{"compound": "triclinic CaNiP2O7", "space_group": "P-1", "method": "r²SCAN+U", "mean free path at which the normalized cumulative κph reaches 0.5 at 300 K in r²SCAN+U BTE calculations [nm]": 5.1, "four-phonon scattering fraction for heat-carrying modes at 300 K from the Boltzmann transport equation with r2SCAN+U [%]": 14.6}